We ran v2-sregTM on tetragonal AuAlMn2 [P4/mmm] (remark: another spin order may be lower) and found that its net magnetic moment per formula unit is 5.95 μB.